Crystal	Symmetry	System	Theory	Remark	Result
intermetallic Ta₂AuZn	Cmm2	-	r²SCAN	-	avg. Bader charge (Ta) 0.38 e; avg. Bader charge (Au) -0.73 e; avg. Bader charge (Zn) -0.04 e
LuCuS2	Pnma	-	r²SCAN	-	effective hole mass parallel to b 0.82 m₀; hole effective mass along [001] 1.2 m₀; hole effective mass along [100] 1.8 m₀
junction between β-(In0.125Ga0.875)2O3 and β-Al0.25In0.25Ga1.5O3, strained to β-(In0.125Ga0.875)2O3 (001)	-	-	a dielectric-dependent hybrid with spin–orbit coupling	this method failed a lab check: barrier for holes	valence band offset (β-(In0.125Ga0.875)2O3 relative to β-Al0.25In0.25Ga1.5O3) -0.0369 eV
intermetallic V₆AlSn	Pm3̄	-	HSE	-	ΔEf -0.17 eV atom⁻¹
Fr₂NaCeBr₆ (francium sodium cerium bromide)	Fm3̄m	-	r2SCAN+U	-	E_above_hull 0.0 meV/atom; mass density 4.64 g/cc
intermetallic PtCu₄Zn₄	I4/mmm	-	r²SCAN	-	Pt 5d PDOS at EF (states/eV/Pt atom) 0.28; Cu 3d PDOS at EF (states/eV/Cu atom) 0.10; Zn 3d PDOS at EF (states/eV/Zn atom) 0.008
intermetallic SrMg₂Al₉	R3̄m	-	r²SCAN	-	interband part of Im ε(ω) at a photon energy of 3 eV 12; interband part of Im ε(ω) at a photon energy of 5 eV 2.4
intermetallic TaCo₈	I4/mmm	(110) surface, thickness t = 10.6 Å	r²SCAN	-	vacuum work function 4.43 eV
tin(II) oxide	Pca2₁	-	r2SCAN+rVV10	-	computed band gap of the nonpolar reference structure 1.89 eV
Sr4PdAu3Zn4	Pm	-	PET-OMat-S (machine-learned potential)	-	S-wave velocity of the polycrystalline material 1.519 km s⁻¹; elastic Debye temperature θD 175.8 K
intermetallic Ba₂Pd₄GaSn₃	P4̄m2	-	r²SCAN	-	unscreened free-electron (Drude) plasma energy 4.21 eV; minimum unscreened ħω_p over polarizations 3.26 eV; energy of the lowest plasmon mode 11.33 eV; plasmonic quality factor −ε1/ε2 at 633 nm 1.0; solar absorptance of an opaque sample 35 %; luminous transmittance T_lum for a 10 nm thin film 45 %
FeGe₂F₆	C2/c	-	r2SCAN+U+rVV10	-	magnetic moment 0.00 μB/atom
Cd6Te5S	Cm	-	r2SCAN+rVV10	-	volume 32.8 Å³/atom
Ca4PdAl3	Pmm2	-	r²SCAN	-	N(EF) 0.52 per eV per atom
Nb3MoCo8	P3m1	neutral N interstitial, 36-atom cell	GGA-PBEsol	-	N(E) within ~0.4 eV of EF 1.381 states/eV per atom; total spin moment per cell 0.001 μ_B; maximum atom-resolved spin moment 0.000 μ_B
Sr5Ag2O8	I4/mmm	-	r²SCAN	-	bulk modulus divided by modulus of rigidity 2.48; speed of longitudinal sound waves 5.13 km s⁻¹; vt 2.63 km s⁻¹; average sound velocity 2.95 km s⁻¹; characteristic Debye temperature Θ 356 K; κ_min 0.95 W/m·K